DFT results

## gamma-GeSe (space group P63mc)
BEEF-vdW results
remark: doubtful: it relaxed to a cell whose proportions differ from the given one's by over 8%
Voigt–Reuss–Hill shear modulus: 11.47 GPa
Hill Young's modulus EH: 28.84 GPa
elastic stiffness constant C11: 79.91 GPa
elastic stiffness constant C12: 25.56 GPa
elastic stiffness constant C13: 4.64 GPa

## monoclinic Zr₅Se₃S (space group Cm, monoclinic)
MACE-MPA-0 (machine-learned potential) results
Voigt–Reuss–Hill shear modulus: 39.07 GPa
Hill Young's modulus EH: 101.1 GPa
Poisson's ratio (Hill): 0.294
polycrystalline P-wave velocity: 4.690 km s⁻¹
vt (polycrystal): 2.532 km s⁻¹
Debye temperature (elastic): 300.5 K

## CaMgGe (space group F-43m)
PET-OMAD-S (machine-learned potential) results
Voigt–Reuss–Hill shear modulus: 26.64 GPa
Hill Young's modulus EH: 66.93 GPa
elastic stiffness constant C11: 93.30 GPa
elastic stiffness constant C12: 21.96 GPa
elastic stiffness constant C44: 21.88 GPa
Poisson's ratio (Hill): 0.256

## tetragonal Ga₃ZnLa (space group I4̄m2, tetragonal)
MACE-MPA-0 (machine-learned potential) results
Voigt–Reuss–Hill shear modulus: 34.57 GPa
Hill Young's modulus EH: 88.74 GPa
elastic stiffness constant C11: 115.4 GPa
elastic stiffness constant C12: 31.02 GPa
elastic stiffness constant C13: 54.17 GPa
elastic stiffness constant C33: 107.7 GPa

## tetragonal Co₃Mn (space group I4/mmm, tetragonal)
MACE-MPA-0 (machine-learned potential) results
Voigt–Reuss–Hill shear modulus: 76.32 GPa
Hill Young's modulus EH: 193.5 GPa
elastic stiffness constant C11: 187.1 GPa
elastic stiffness constant C12: 114.6 GPa
elastic stiffness constant C13: 112.8 GPa
elastic stiffness constant C33: 194.1 GPa

## trigonal SnLi₂Br₆ (space group P3̄1m, trigonal)
rev-vdW-DF2 results
Voigt–Reuss–Hill shear modulus: 7.98 GPa
Hill Young's modulus EH: 20.29 GPa
elastic stiffness constant C11: 39.83 GPa
elastic stiffness constant C12: 11.17 GPa
elastic stiffness constant C13: 4.30 GPa

## orthorhombic GaZn₅Mn₂ (space group Pbam, orthorhombic)
PET-OMat-S (machine-learned potential) results
Voigt–Reuss–Hill shear modulus: 45.20 GPa
Hill Young's modulus EH: 90.97 GPa
Poisson's ratio (Hill): 0.006
polycrystalline P-wave velocity: 3.456 km s⁻¹
vt (polycrystal): 2.436 km s⁻¹
Debye temperature (elastic): 328.0 K

## Sn3S2Se4 (space group P3m1)
MACE-MPA-0+D3(BJ) (machine-learned potential) results
Voigt–Reuss–Hill shear modulus: 18.31 GPa
Hill Young's modulus EH: 45.89 GPa
total energy minus that of the P3̄m1 configuration in which 33% of pairs are unlike: -0.266 meV per atom
Poisson's ratio (Hill): 0.253

## orthorhombic AlHf₃P (space group Cmcm, orthorhombic)
PET-OMat-S (machine-learned potential) results
Voigt–Reuss–Hill shear modulus: 47.25 GPa
Hill Young's modulus EH: 125.3 GPa
Poisson's ratio (Hill): 0.326
polycrystalline P-wave velocity: 4.291 km s⁻¹
vt (polycrystal): 2.181 km s⁻¹
Debye temperature (elastic): 268.8 K

## La2Pt3Hg3 (space group Amm2)
PET-OMAD-S (machine-learned potential) results
Voigt–Reuss–Hill shear modulus: 24.94 GPa
Hill Young's modulus EH: 68.09 GPa
Poisson's ratio (Hill): 0.365
polycrystalline P-wave velocity: 2.919 km s⁻¹
vt (polycrystal): 1.345 km s⁻¹
Debye temperature (elastic): 160.9 K

## tetragonal ordered Ba₀.₅Ca₀.₅Te (space group P4/mmm, tetragonal), in the BaSrTe₂ lattice
LDA results
Voigt–Reuss–Hill shear modulus: 19.52 GPa
Hill Young's modulus EH: 48.26 GPa
elastic stiffness constant C11: 55.18 GPa
elastic stiffness constant C12: 27.27 GPa
elastic stiffness constant C13: 9.09 GPa

## AgZnPS4 (space group I-4)
PET-OMat-S+D3(BJ) (machine-learned potential) results
Voigt–Reuss–Hill shear modulus: 13.97 GPa
Hill Young's modulus EH: 37.47 GPa
elastic stiffness constant C11: 53.57 GPa
elastic stiffness constant C12: 24.53 GPa
elastic stiffness constant C13: 37.09 GPa
elastic stiffness constant C33: 53.82 GPa

## trigonal Au₆La₂Si (space group P3̄m1, trigonal)
PET-MAD-S 1.6 (machine-learned potential) results
Voigt–Reuss–Hill shear modulus: 19.50 GPa
Hill Young's modulus EH: 54.77 GPa
elastic stiffness constant C11: 115.5 GPa
elastic stiffness constant C12: 75.02 GPa
elastic stiffness constant C13: 87.17 GPa
elastic stiffness constant C33: 143.5 GPa

## orthorhombic In₂ScY₂ (space group Immm, orthorhombic)
SevenNet-l3i5 (machine-learned potential) results
remark: doubtful: it relaxed to a cell whose proportions differ from the given one's by over 8%
Voigt–Reuss–Hill shear modulus: 19.35 GPa
Hill Young's modulus EH: 52.34 GPa
Poisson's ratio (Hill): 0.352
polycrystalline P-wave velocity: 3.941 km s⁻¹
vt (polycrystal): 1.882 km s⁻¹
Debye temperature (elastic): 208.8 K

## monoclinic ordered Cd₀.₅Hg₀.₅Se₀.₅S₀.₅ (space group Cc, monoclinic)
Stillinger-Weber (force field) results
Voigt–Reuss–Hill shear modulus: 28.03 GPa
Hill Young's modulus EH: 72.46 GPa
highest zone-center phonon frequency of the computed cell: 353.8 cm⁻¹
ΔE_mix vs. I4̄2d CdHgSe₂ and I4̄2d CdHgS₂: 2.752 meV per atom
Poisson's ratio (Hill): 0.293
polycrystalline P-wave velocity: 3.787 km s⁻¹

## tetragonal Hf₂GaRbO₆ (space group P4/mmm, tetragonal)
MACE-MPA-0 (machine-learned potential) results
Voigt–Reuss–Hill shear modulus: 75.51 GPa
Hill Young's modulus EH: 191.8 GPa
elastic stiffness constant C11: 278.6 GPa
elastic stiffness constant C12: 81.09 GPa
elastic stiffness constant C13: 51.56 GPa
elastic stiffness constant C33: 324.1 GPa

## rhombohedral Al₂LaYO₆ (space group R3̄, rhombohedral)
SevenNet-l3i5 (machine-learned potential) results
Voigt–Reuss–Hill shear modulus: 55.88 GPa
Hill Young's modulus EH: 146.6 GPa
elastic stiffness constant C11: 232.8 GPa
elastic stiffness constant C12: 95.87 GPa
elastic stiffness constant C13: 67.76 GPa
elastic stiffness constant C33: 242.3 GPa

## hexagonal Ga₄MgBa (space group P6/mmm, hexagonal)
PET-OMAD-S (machine-learned potential) results
Voigt–Reuss–Hill shear modulus: 24.30 GPa
Hill Young's modulus EH: 61.39 GPa
elastic stiffness constant C11: 76.75 GPa
elastic stiffness constant C12: 35.64 GPa
elastic stiffness constant C13: 21.93 GPa
elastic stiffness constant C33: 77.39 GPa

## LuCuOS (space group R-3m)
MACE-MPA-0 (machine-learned potential) results
Voigt–Reuss–Hill shear modulus: 61.02 GPa
Hill Young's modulus EH: 156.0 GPa
elastic stiffness constant C11: 203.4 GPa
elastic stiffness constant C12: 91.27 GPa
elastic stiffness constant C13: 66.34 GPa
elastic stiffness constant C33: 201.6 GPa

## rhombohedral CoLa₂Ba₂Te₂O₁₂ (space group R3̄, rhombohedral)
r²SCAN results
Voigt–Reuss–Hill shear modulus: 51.50 GPa
Hill Young's modulus EH: 133.4 GPa
elastic stiffness constant C11: 200.3 GPa
elastic stiffness constant C12: 94.03 GPa
elastic stiffness constant C13: 61.52 GPa
elastic stiffness constant C33: 156.6 GPa

## monoclinic ordered Zn₀.₂₅Hg₀.₇₅Se (space group Cm, monoclinic)
PET-OMat-S+D3(BJ) (machine-learned potential) results
Voigt–Reuss–Hill shear modulus: 13.95 GPa
Hill Young's modulus EH: 38.16 GPa
highest zone-center phonon frequency of the computed cell: 193.4 cm⁻¹
ΔE_mix vs. P63mc ZnSe and P63mc HgSe: 17.03 meV per atom
Poisson's ratio (Hill): 0.367
polycrystalline P-wave velocity: 3.005 km s⁻¹

## cubic LiCsSO₄ (space group F4̄3m, cubic)
PBEsol results
Voigt–Reuss–Hill shear modulus: 19.37 GPa
Hill Young's modulus EH: 50.12 GPa
elastic stiffness constant C11: 58.70 GPa
elastic stiffness constant C12: 31.34 GPa
elastic stiffness constant C44: 24.46 GPa

## Ca3YPt4 (space group I4/mmm)
PET-OMAD-S (machine-learned potential) results
Voigt–Reuss–Hill shear modulus: 30.42 GPa
Hill Young's modulus EH: 81.43 GPa
elastic stiffness constant C11: 133.4 GPa
elastic stiffness constant C12: 48.30 GPa
elastic stiffness constant C13: 70.64 GPa
elastic stiffness constant C33: 109.6 GPa

## orthorhombic SnGe₁₁ (space group C222, orthorhombic)
PET-OMat-S (machine-learned potential) results
Voigt–Reuss–Hill shear modulus: 37.48 GPa
Hill Young's modulus EH: 90.89 GPa
Poisson's ratio (Hill): 0.213
empirical Vickers hardness estimate: 5.659 GPa
polycrystalline P-wave velocity: 4.494 km s⁻¹
vt (polycrystal): 2.715 km s⁻¹